Simulation summary

Zr-Ir-Co-Al compound ZrIrCoAl [F-43m] by HSE12s (remark: other calculations of this phase find no net moment) => net moment per formula unit 1.0 μB
Co-Cu-Ag-Ni compound Co2Cu4AgNi [Pmm2] by GGA-PBEsol (remark: another spin order may be lower) => net moment per formula unit 3.78 μB